Computed values

r2SCAN meta-GGA run on Sr4CaB3N6 (space group Im-3m) finished: free-carrier plasma energy without interband screening = 1.97 eV, lowest bulk plasmon energy = 1.24 eV, spectral width of the transmission window above the plasmon = 0.00 eV, solar absorptance of an opaque sample = 79 %, visible light transmittance of a 10 nm film = 94 %, average interband ε₂ between 800 and 2500 nm = 3.6
r2SCAN meta-GGA run on La2Pt3AuSn4 (space group P-4m2) finished: free-carrier plasma energy without interband screening = 4.75 eV, smallest principal Drude plasma energy ħω_p = 4.02 eV, lowest bulk plasmon energy = 12.04 eV, −ε′/ε″ (633 nm) = 0.06, solar absorptance of an opaque sample = 44 %, visible light transmittance of a 10 nm film = 31 %
r2SCAN meta-GGA run on rhombohedral Hf2Fe3Ir (space group #166) finished: free-carrier plasma energy without interband screening = 3.65 eV, lowest bulk plasmon energy = 19.06 eV, −ε′/ε″ (633 nm) = 0.05, solar absorptance of an opaque sample = 41 %, visible light transmittance of a 10 nm film = 18 %, width of the hyperbolic region = 0.00 eV
r2SCAN meta-GGA run on tetragonal Ni5CuAl4 (space group #123) finished: free-carrier plasma energy without interband screening = 5.88 eV, smallest principal Drude plasma energy ħω_p = 4.77 eV, lowest bulk plasmon energy = 17.57 eV, −ε′/ε″ (633 nm) = 0.48, solar absorptance of an opaque sample = 37 %, visible light transmittance of a 10 nm film = 40 %
r2SCAN meta-GGA run on Y2Ir3ZnGa4 (space group P-4m2) finished: free-carrier plasma energy without interband screening = 4.44 eV, smallest principal Drude plasma energy ħω_p = 2.46 eV, lowest bulk plasmon energy = 15.02 eV, −ε′/ε″ (633 nm) = 0.45, solar absorptance of an opaque sample = 37 %, visible light transmittance of a 10 nm film = 32 %
r2SCAN+rVV10 run on tetragonal BaRhBiAs (space group #129) finished: free-carrier plasma energy without interband screening = 5.12 eV, smallest principal Drude plasma energy ħω_p = 1.07 eV, lowest bulk plasmon energy = 11.23 eV, −ε′/ε″ (633 nm) = 0.33, solar absorptance of an opaque sample = 43 %, visible light transmittance of a 10 nm film = 49 %
r2SCAN meta-GGA run on rhombohedral Ba2Mg6ZnAl (space group #166) finished: free-carrier plasma energy without interband screening = 2.44 eV, smallest principal Drude plasma energy ħω_p = 1.95 eV, lowest bulk plasmon energy = 9.50 eV, −ε′/ε″ (633 nm) = 0.47, solar absorptance of an opaque sample = 35 %, visible light transmittance of a 10 nm film = 23 %
r2SCAN meta-GGA run on CaMg2Au2 (space group I4/mmm) finished: free-carrier plasma energy without interband screening = 6.08 eV, lowest bulk plasmon energy = 9.17 eV, −ε′/ε″ (633 nm) = 1.1, solar absorptance of an opaque sample = 23 %, visible light transmittance of a 10 nm film = 35 %, width of the hyperbolic region = 0.00 eV